First-principles data

Q: What does HSE06 give for Sr2Ca2CoFe3O12 [Pm]?
A: The sizes of the largest moments within atomic spheres (Fe) is 3.57 μB, the sizes of the largest moments within atomic spheres (Co) is 2.61 μB and the sizes of the largest moments within atomic spheres (O) is 0.16 μB.

Task: estimate the r²SCAN+rVV10 and r²SCAN result for Ba2LaInS5 [Cmc2_1].
Answer: strongest Raman line 334 cm-1, strongest Raman line percent of area 21, strongest Raman line efficiency 450 ×10⁻⁹ per cm per sr, total Raman efficiency 2100 ×10⁻⁹ per cm per sr and mean electronic permittivity 5.44